Calculations on Rb2Pb(SeO4)2 in R-3m with r²SCAN yield a strongest infrared line of 824 cm-1, a strongest infrared line's intensity of 2679 km/mol, a total infrared intensity of 5287 km/mol and a highest polar longitudinal frequency of 928 cm-1. Calculations on B1 Ba2 Pt6 Sn1 in #166 with r²SCAN yield a reflectance (450 nm) of 49 %, a reflectance (550 nm) of 55 %, a reflectance (633 nm) of 55 % and a reflectance (650 nm) of 55 %. With r²SCAN, we obtain for Gd3CuO6 in P-1 a hole mass (along b) of 0.83 m_e, a hole mass (at 3° from the normal to the bc plane) of 12 m_e and a hole mass (at 3° from c) of 20 m_e. With r2SCAN+U, we obtain for Sr8MnFe7O24 in Pm-3m a shear modulus of 103 GPa, a Young's modulus of 256 GPa, a Poisson ratio of 0.24, a density of 5.59 g/cm³, a hydrostatic bulk modulus of 164 GPa and a universal anisotropy index of 0.05. With r²SCAN, we obtain for ordered Hf0.5Ti0.5N in #123 a net moment of 0.0 μB/atom. Calculations on Hg1 Na2 Pb1 in #216 with HSE06 + spin-orbit coupling yield a undoped Seebeck coefficient (300 K) of -23 μV/K, a undoped Seebeck coefficient (600 K) of -47 μV/K and a undoped Seebeck coefficient (900 K) of -65 μV/K. Calculations on Ge2 P2 Te5 in #164 with sX-LDA yield a volume of 25 Å³/atom. With r2SCAN+rVV10 with HSE06 band edges, we obtain for a film of TlInS2 (0001) on Sr2PdO3 (101) a valence offset (film less substrate) of 0.83 eV and a conduction offset (film less substrate) of -0.42 eV. Calculations on MnAlTi5TaO16 in Cmm2 with r2SCAN+U yield a net moment of 0.0 μB/atom. With r²SCAN, we obtain for κ-gallium oxide in #33 a rms displacement along one axis at 0 K (Ga) of 0.036 Å and a rms displacement along one axis at 0 K (O) of 0.053 Å. With r²SCAN, we obtain for Ag1 Ce1 Sn1 in #186 an elastic constant (C11) of 134 GPa, an elastic constant (C12) of 55.8 GPa, an elastic constant (C13) of 40.6 GPa, an elastic constant (C33) of 83.5 GPa and an elastic constant (C44) of 48.0 GPa. With r2SCAN+rVV10, we obtain for Mg(IO3)2·4H2O in #14 an energy above hull of 1 meV/atom, a cohesive energy of 3.53 eV/atom, a density of 3.39 g/cm³ and a formation energy with spin-orbit coupling of -1.053 eV/atom. Measurements on Mg(IO3)2·4H2O (P21/c) find a density of 3.3 g/cm³ (286.65 K). Calculations on Sb2 Ti1 V5 in #115 with r²SCAN yield a calculated band gap of 0.0 eV. Calculations on K2 La2 O10 Ti3 in #139 (face: (0 0 1)) with r²SCAN yield a mean surface energy of the equilibrium shape of 0.47 J/m², a share of the equilibrium shape on its main form of face of 70 %, a flatness of the equilibrium shape of 4.21, an elongation of the equilibrium shape of 1, a sphericity of the equilibrium shape of 0.65 and a formation energy of a 5 nm particle of -3.249 eV per atom. With r²SCAN, we obtain for Nb1 Pd12 Ti1 V2 in #139 a net moment of 0.2 μB/atom. Calculations on Ag6AuZn in Amm2 with r²SCAN yield a unscreened plasma energy of free electrons of 7.87 eV, a least unscreened plasma energy over polarisations of 7.56 eV, a plasmonic quality −ε1/ε2 at 633 nm of 3.6, a sunlight absorbed by an opaque piece of 13 %, a daylight through a 10 nm film of 43 % and a width of hyperbolic range of 0.00 eV. With PET-OMat-S (machine-learned potential), we obtain for the (001) surface of CoVO4 in C2/m (17.8 Å film) a surface energy of 0.5 J/m2. With r2SCAN+rVV10, we obtain for Br5 Cs3 Zn1 in #140 a shear modulus of 8.5 GPa, a Young's modulus of 21.3 GPa, a Poisson ratio of 0.25, a density of 4.23 g/cm³, a hydrostatic bulk modulus of 14.3 GPa and a universal anisotropy index of 0.73. Calculations on Al3 Au1 Ru2 in #65 with r²SCAN yield a states at Fermi level with spin-orbit coupling of 0.17 per eV per atom. Calculations on Au1 Nb1 Zr2 in #123 with r²SCAN (remark: without LO-TO splitting) yield a top optical phonon of 198 cm-1. Calculations on Al3 Y2 in #63 (lattice fixed to that of Y2Ga3) with HSE06 yield a calculated band gap of 0.0 eV. Calculations on La4 Ni2 Pd1 Pt1 in #25 with PET-OMat-S (machine-learned potential) yield a volume of 24 Å³/atom. Calculations on Ag4 Ba3 Sn4 in #71 with r²SCAN yield an interband ε2 (3 eV) of 9.1 and an interband ε2 (5 eV) of 5.9. With r²SCAN, we obtain for Ni7 P4 Pr2 in #31 a plasma frequency of 1.94 eV, a rms Fermi velocity of 1.98 ×10⁵ m/s, a resistivity times mean free path of 28.2 ×10⁻¹⁶ Ω m², a lowest plasma frequency of 1.37 eV, a highest plasma frequency of 2.36 eV and a resistivity times mean free path along best axis of 19.1 ×10⁻¹⁶ Ω m². With r2SCAN+rVV10, we obtain for La1 Sb2 Sn1 in #20 an interband ε2 (0.5 eV) of 65, an interband ε2 (0.75 eV) of 29, an interband ε2 (1 eV) of 18, an interband ε2 (1.25 eV) of 18, an interband ε2 (1.5 eV) of 22 and an interband ε2 (2 eV) of 24. Calculations on a (100)-oriented surface of samarium ditelluride in #129 (outermost layer SmTe2, subsurface SmTe2) with r2SCAN+rVV10 yield a work function of 5.3 eV. With r2SCAN+rVV10, we obtain for La3BiNTe in P21/m a colour CIELAB (L*) of 62, a colour CIELAB (a*) of -1, a colour CIELAB (b*) of 0.00 and a colour CIELAB (C*) of 1. Calculations on α-oxygen (O) (under 6 GPa pressure) with BLYP+D3 (remark: without LO-TO splitting) yield a top optical phonon of 1496 cm-1. Calculations on Sr2CdPBi in P21/m with PBEsol yield a shear modulus (Hill average) of 16.32 GPa, a Young's modulus (Hill average) of 41.00 GPa, a Poisson's ratio (Hill average) of 0.256, a longitudinal speed of sound in a polycrystal of 3.007 km/s, a transverse speed of sound in a polycrystal of 1.721 km/s and an elastic Debye temperature of 179.7 K. Calculations on Ge0.3125Si0.6875/Ge0.53125Si0.46875, strained to Si (001) with HSE06 + spin-orbit coupling yield an electron barrier from the first layer into the second of 0.087 eV, a hole barrier from the first layer into the second of -0.225 eV, a calculated first layer's gap of 0.896 eV and a calculated second layer's gap of 0.758 eV. Calculations on Cl8 Li2 Mn1 Np1 in #10 with r2SCAN+U+rVV10 yield a net moment of 0.0 μB/atom. With r2SCAN with HSE06 band edges, we obtain for a Dy self-interstitial (Dy_i) in hexagonal dysprosium oxide a unpaired electrons outside 4f shells (charge +3) of 0.00, a unpaired electrons outside 4f shells (charge +2) of 1, a unpaired electrons outside 4f shells (charge +1) of 2, a unpaired electrons outside 4f shells (charge 0) of 1 and a unpaired electrons outside 4f shells (charge -1) of 0.00.